{"formula": "Ba₄GaMg₃", "sg": "P4/mmm", "xc": "r²SCAN", "Ba–Ga nearest-neighbor distance [Å]": 3.55, "Ba–Mg nearest-neighbor distance [Å]": 3.75}
{"formula": "Ca₂GeN₄Si", "sg": "I4̄", "case": "free carriers (electrons)", "xc": "HSE06 + SOC", "largest ratio of power factor to scattering time at 300 K with a thermopower of at least 100 μV/K in magnitude [×10¹⁰ W/(m K² s)]": 2.4}
{"formula": "S", "sg": "Pnnm", "case": "+1.6% biaxial strain in the (010) plane", "xc": "HSE12", "calculated smallest direct gap [eV]": 3.737}
{"formula": "Cu2MgSe2", "sg": "R-3m", "case": "electrons", "xc": "HSE06 + SOC", "S (600 K, doping 1e+18 cm⁻³) [μV K⁻¹]": -310, "S (600 K, doping 1e+19 cm⁻³) [μV K⁻¹]": -136}
{"formula": "CoPTe", "sg": "P2₁/c", "case": "(1 0 0) slab, film thickness 11.5 Å", "xc": "HSEsol", "remark": "doubtful: it includes the strain energy of another functional's geometry", "surface energy per unit area [J m⁻²]": 0.74}
{"formula": "MnNb₂V₃", "sg": "R3̄m", "xc": "r²SCAN", "net spin moment [Bohr magnetons per atom]": 0.00}
{"formula": "Ag₈Au₂InSb", "sg": "C2/m", "xc": "HSE03", "remark": "doubtful", "electronic density of states near the Fermi level (within about 0.4 eV) [states/eV per atom]": 0.223, "enthalpy of mixing ΔH_mix from the Cmmm end members AuAg₄In and AuAg₄Sb [meV per atom]": -0.641}
{"formula": "NiRuSbO6", "sg": "P-31c", "xc": "r2SCAN+U", "Ni root mean square displacement (1D RMSD) at 298 K [Å]": 0.071, "Ru root mean square displacement (1D RMSD) at 298 K [Å]": 0.057, "Sb root mean square displacement (1D RMSD) at 298 K [Å]": 0.060, "O root mean square displacement (1D RMSD) at 298 K [Å]": 0.072}
{"formula": "HMgPRa", "sg": "P3m1", "xc": "r²SCAN", "m*_DOS (electrons) [m₀]": 1.5, "Nc at 300 K [per cm³]": 4.8e+19, "gap to the next-higher conduction band [eV]": 1.31, "hole mass [m₀]": 1.1, "density of states effective mass of holes [m₀]": 1.1, "effective density of states for holes at T = 300 K [per cm³]": 3e+19}
{"formula": "CsNbO₃", "sg": "P2₁/c", "xc": "r²SCAN", "calculated minimum direct band gap [eV]": 4.03}
{"formula": "Sc3Ag4Ge4", "sg": "Immm", "xc": "r²SCAN", "number of electrons in occupied 3d states per Sc atom": 1.8, "barycentre of the filled part of the Sc 3d band referenced to the Fermi energy [eV]": -1.97, "number of electrons in occupied 4d states per Ag atom": 9.7, "barycentre of the filled part of the Ag 4d band referenced to the Fermi energy [eV]": -5.71, "number of electrons in occupied 4s states per Ge atom": 1.5, "barycentre of the filled part of the Ge 4s band referenced to the Fermi energy [eV]": -9.16}
{"formula": "As₂Os₂SeTe", "sg": "P1̄", "xc": "PET-OMat-S (machine-learned potential)", "formation energy per atom [eV/atom]": -0.21}
{"formula": "IrGa2", "sg": "Fm-3m", "xc": "DFT-LDA", "softest optical mode frequency at q = 0 (negative if unstable) [cm⁻¹]": 177.1}
{"formula": "Ba₂CaMoO₆", "sg": "Fm3̄m", "case": "free carriers (electrons)", "xc": "r2SCAN + SOC", "maximum PF/τ at 300 K [×10¹⁰ W/(m K² s)]": 15, "maximum PF/τ at 600 K [×10¹⁰ W/(m K² s)]": 39, "maximum PF/τ at 900 K [×10¹⁰ W/(m K² s)]": 57}
{"formula": "MgRuAl4", "sg": "Pmma", "xc": "r²SCAN", "real dielectric function ε1(633 nm)": 12, "imaginary permittivity ε″ at 633 nm": 31}
{"formula": "Br₂HgO₂Sr₂", "sg": "C2/m", "xc": "r²SCAN", "E_hull [meV per atom]": 0.0, "cohesion energy [eV/atom]": 3.93, "crystal density [g cm⁻³]": 5.71, "ΔEf with SOC [eV/atom]": -2.164}